{"formula": "WSnBaO6", "sg": "P312", "xc": "DFT-r2SCAN", "directional harmonic mean hole mass ⟨1/m_h*⟩⁻¹ [mₑ]": 2.013}
{"formula": "GdKSe2", "sg": "R-3m", "xc": "DFT-PBEsol", "directional harmonic mean hole mass ⟨1/m_h*⟩⁻¹ [mₑ]": 0.380, "maximum spin magnetic moment on a single atom [μ_B]": 6.775}
{"formula": "MgCaS2", "sg": "Cmcm", "xc": "DFT (LDA)", "remark": "doubtful", "directional harmonic mean hole mass ⟨1/m_h*⟩⁻¹ [mₑ]": 0.480}
{"formula": "BiSr2SbO6", "sg": "R-3", "case": "under 8 GPa pressure", "xc": "DFT-PBEsol", "directional harmonic mean hole mass ⟨1/m_h*⟩⁻¹ [mₑ]": 1.130}
{"formula": "NaLaOSe", "sg": "P4/nmm", "xc": "vdW-DF-C09", "directional harmonic mean hole mass ⟨1/m_h*⟩⁻¹ [mₑ]": 0.624}
{"formula": "ZnMgHgS2Se", "sg": "Pm", "xc": "DFT (LDA)", "remark": "doubtful: the gap is so narrow that the bands may be inverted", "directional harmonic mean hole mass ⟨1/m_h*⟩⁻¹ [mₑ]": 0.156}
{"formula": "SnMgSeTe", "sg": "P63mc", "case": "at the lattice parameters of CdSnSeTe", "xc": "HLE17", "directional harmonic mean hole mass ⟨1/m_h*⟩⁻¹ [mₑ]": 0.620}
{"formula": "Ge7S2SeTe4", "sg": "R3m", "xc": "DFT-r2SCAN", "remark": "doubtful: the gap is so narrow that the bands may be inverted", "directional harmonic mean hole mass ⟨1/m_h*⟩⁻¹ [mₑ]": 0.388}